Computed values

When YInSe2 in Amm2 is calculated with HSE, the volume of the conventional unit cell (8 atoms) is 192.9 Å³.
When Ir2N in P63/mmc is calculated with r²SCAN+rVV10, the volume of the conventional unit cell is 70.50 Å³ and the number of formula units Z is 2.
We ran rigid-ion Morse (force field) on BaSrTi2O6 in I4mm (remark: doubtful) and found that its volume of the conventional unit cell is 249.2 Å³ and its number of atoms in the cell is 20.
When Al3S4 in P-43m is calculated with DFT-LDA, the volume of the conventional unit cell (Z = 1) is 133.8 Å³.
We ran r²SCAN+rVV10 on KPuGeS3 in P21/m and found that its volume of the conventional unit cell is 327.1 Å³ and its number of formula units Z is 2.
When C4H9N5 in C2/c is calculated with rVV10, the volume of the conventional unit cell is 1225 Å³ and the number of atoms in the cell is 144.
When NiAl in P63/mmc is calculated with PET-OMat-S (machine-learned potential), the volume of the conventional unit cell is 56.37 Å³, the number of formula units Z is 2 and the volume per atom is 14.09 Å³.
When In2PSb in P3m1 is calculated with vdW-DF-C09, the volume of the conventional unit cell (4 atoms) is 121.9 Å³ and the volume per atom is 30.47 Å³.